Simulation summary

Cu5AuAg2In6Sn2 [Fmm2], +1.2% biaxial strain in the (010) plane
functional: DFT (r2SCAN)
maximum distance from Ag to its first-shell neighbors: 3.110 Å
strain along the (010) plane normal: -1.319 %